{"compound": "SrNiRh", "space_group": "Imma", "method": "r2SCAN", "field gradient Vzz (Sr) [×10²¹ V/m²]": -0.78, "field gradient's asymmetry (Sr)": 0.90, "quadrupole coupling size (Sr) [MHz]": 5.73, "highest NQR line (Sr) [MHz]": 0.889, "field gradient Vzz (Ni) [×10²¹ V/m²]": 0.60, "field gradient's asymmetry (Ni)": 0.91}
{"compound": "C4H4Al2Br6N2", "space_group": "P21/c", "method": "r2SCAN+rVV10", "field gradient Vzz (Al) [×10²¹ V/m²]": 1.71, "field gradient's asymmetry (Al)": 0.40, "quadrupole coupling size (Al) [MHz]": 6.05, "highest NQR line (Al) [MHz]": 1.76, "field gradient Vzz (N) [×10²¹ V/m²]": -6.26, "field gradient's asymmetry (N)": 0.34}
{"compound": "YIr2Ga3", "space_group": "Cmcm", "method": "r2SCAN", "field gradient Vzz (Y) [×10²¹ V/m²]": -7.29, "field gradient's asymmetry (Y)": 0.62}
{"compound": "thortveitite-type manganese(II) pyrophosphate", "method": "r2SCAN+U", "field gradient Vzz (Mn) [×10²¹ V/m²]": 4.51, "field gradient's asymmetry (Mn)": 0.13, "quadrupole coupling size (Mn) [MHz]": 36.0, "highest NQR line (Mn) [MHz]": 10.8, "field gradient Vzz (P) [×10²¹ V/m²]": 6.59, "field gradient's asymmetry (P)": 0.06}
{"compound": "Ca2Zn", "space_group": "I4/mcm", "method": "r2SCAN", "field gradient Vzz (Ca) [×10²¹ V/m²]": 2.22, "field gradient's asymmetry (Ca)": 0.32, "quadrupole coupling size (Ca) [MHz]": 2.19, "highest NQR line (Ca) [MHz]": 0.463, "field gradient Vzz (Zn) [×10²¹ V/m²]": 0.74, "field gradient's asymmetry (Zn)": 0.00}
{"compound": "Mo8Ga40C", "space_group": "R-3", "method": "r2SCAN", "field gradient Vzz (C) [×10²¹ V/m²]": 3.75, "field gradient's asymmetry (C)": 0.00}
{"compound": "Bi2MnTe4", "space_group": "R-3m", "method": "r2SCAN+rVV10", "field gradient Vzz (Bi) [×10²¹ V/m²]": 2.61, "field gradient's asymmetry (Bi)": 0.00, "quadrupole coupling size (Bi) [MHz]": 26.6, "highest NQR line (Bi) [MHz]": 4.43, "field gradient Vzz (Mn) [×10²¹ V/m²]": 0.39, "field gradient's asymmetry (Mn)": 0.00}
{"compound": "Li3AgSe2", "space_group": "Ibam", "method": "r2SCAN", "field gradient Vzz (Ag) [×10²¹ V/m²]": -19.9, "field gradient's asymmetry (Ag)": 0.21, "field gradient Vzz (Se) [×10²¹ V/m²]": 13.0, "field gradient's asymmetry (Se)": 0.15}
{"compound": "Sr3Ni2Cu2Sb4", "space_group": "P-3m1", "method": "r2SCAN+rVV10", "field gradient Vzz (Ni) [×10²¹ V/m²]": 2.54, "field gradient's asymmetry (Ni)": 0.00, "quadrupole coupling size (Ni) [MHz]": 9.93, "highest NQR line (Ni) [MHz]": 4.97, "field gradient Vzz (Cu) [×10²¹ V/m²]": 8.29, "field gradient's asymmetry (Cu)": 0.00}
{"compound": "HfRhIrSn", "space_group": "I-4m2", "method": "r2SCAN", "field gradient Vzz (Sn) [×10²¹ V/m²]": 5.75, "field gradient's asymmetry (Sn)": 0.00}
{"compound": "CdCoPu2O8", "space_group": "Cmmm", "method": "r2SCAN+U", "field gradient Vzz (Cd) [×10²¹ V/m²]": -14.8, "field gradient's asymmetry (Cd)": 0.46, "field gradient Vzz (Co) [×10²¹ V/m²]": -7.99, "field gradient's asymmetry (Co)": 0.64, "quadrupole coupling size (Co) [MHz]": 81.2, "highest NQR line (Co) [MHz]": 16.6}
{"compound": "MnFeSb", "space_group": "Pnma", "method": "r2SCAN", "field gradient Vzz (Mn) [×10²¹ V/m²]": -5.61, "field gradient's asymmetry (Mn)": 0.03, "quadrupole coupling size (Mn) [MHz]": 44.7, "highest NQR line (Mn) [MHz]": 13.4, "field gradient Vzz (Fe) [×10²¹ V/m²]": -2.90, "field gradient's asymmetry (Fe)": 0.09}
{"compound": "Ti6Ru7Al16", "space_group": "Fm-3m", "method": "r2SCAN", "field gradient Vzz (Ti) [×10²¹ V/m²]": 5.19, "field gradient's asymmetry (Ti)": 0.00, "quadrupole coupling size (Ti) [MHz]": 31.0, "highest NQR line (Ti) [MHz]": 6.64}
{"compound": "Ti3WMo2B4", "space_group": "Amm2", "method": "r2SCAN", "field gradient Vzz (W) [×10²¹ V/m²]": -6.08, "field gradient's asymmetry (W)": 0.60, "field gradient Vzz (Mo) [×10²¹ V/m²]": -3.54, "field gradient's asymmetry (Mo)": 0.13, "quadrupole coupling size (Mo) [MHz]": 1.88, "highest NQR line (Mo) [MHz]": 0.563}
{"compound": "CsLaMgI6", "space_group": "P312", "method": "r2SCAN+rVV10", "field gradient Vzz (I) [×10²¹ V/m²]": -13.6, "field gradient's asymmetry (I)": 0.67, "quadrupole coupling size (I) [MHz]": 226, "highest NQR line (I) [MHz]": 63.1}
{"compound": "CuAlGeSe4", "space_group": "I-4", "method": "r2SCAN", "field gradient Vzz (Se) [×10²¹ V/m²]": 29.3, "field gradient's asymmetry (Se)": 0.71}
{"compound": "La2Ru2I", "space_group": "P63/mmc", "method": "r2SCAN+rVV10", "field gradient Vzz (La) [×10²¹ V/m²]": -1.09, "field gradient's asymmetry (La)": 0.00, "quadrupole coupling size (La) [MHz]": 5.43, "highest NQR line (La) [MHz]": 1.16, "field gradient Vzz (Ru) [×10²¹ V/m²]": 5.05, "field gradient's asymmetry (Ru)": 0.00}
{"compound": "Sc2MgTiC", "space_group": "P4/mmm", "method": "r2SCAN", "field gradient Vzz (C) [×10²¹ V/m²]": -1.07, "field gradient's asymmetry (C)": 0.04}
{"compound": "Sr2La6Cu3IrO16", "space_group": "C2/m", "method": "r2SCAN+U", "field gradient Vzz (Sr) [×10²¹ V/m²]": -6.84, "field gradient's asymmetry (Sr)": 0.68, "quadrupole coupling size (Sr) [MHz]": 50.5, "highest NQR line (Sr) [MHz]": 8.09}
{"compound": "NbTe3", "space_group": "P21/m", "method": "r2SCAN+rVV10", "field gradient Vzz (Nb) [×10²¹ V/m²]": 6.31, "field gradient's asymmetry (Nb)": 0.04, "quadrupole coupling size (Nb) [MHz]": 48.8, "highest NQR line (Nb) [MHz]": 8.14}
{"compound": "RbTlTeCl6", "space_group": "P-31c", "method": "r2SCAN+rVV10", "field gradient Vzz (Te) [×10²¹ V/m²]": 0.25, "field gradient's asymmetry (Te)": 0.00, "field gradient Vzz (Cl) [×10²¹ V/m²]": 17.3, "field gradient's asymmetry (Cl)": 0.15, "quadrupole coupling size (Cl) [MHz]": 34.3, "highest NQR line (Cl) [MHz]": 17.2}
{"compound": "Ti2Ta2Mo3", "space_group": "C2/m", "method": "r2SCAN", "field gradient Vzz (Ti) [×10²¹ V/m²]": -0.87, "field gradient's asymmetry (Ti)": 0.12, "quadrupole coupling size (Ti) [MHz]": 5.17, "highest NQR line (Ti) [MHz]": 1.11, "field gradient Vzz (Ta) [×10²¹ V/m²]": -3.96, "field gradient's asymmetry (Ta)": 0.44}
{"compound": "Ti2NiIrCu2Al2", "space_group": "P-4m2", "method": "r2SCAN", "field gradient Vzz (Ti) [×10²¹ V/m²]": 1.47, "field gradient's asymmetry (Ti)": 0.85, "quadrupole coupling size (Ti) [MHz]": 8.76, "highest NQR line (Ti) [MHz]": 1.73, "field gradient Vzz (Ni) [×10²¹ V/m²]": -0.06, "field gradient's asymmetry (Ni)": 0.00}
{"compound": "Cu2In2SeS3", "space_group": "C2", "method": "r2SCAN", "field gradient Vzz (Cu) [×10²¹ V/m²]": 1.79, "field gradient's asymmetry (Cu)": 0.08, "quadrupole coupling size (Cu) [MHz]": 9.50, "highest NQR line (Cu) [MHz]": 4.75, "field gradient Vzz (In) [×10²¹ V/m²]": 0.64, "field gradient's asymmetry (In)": 0.91}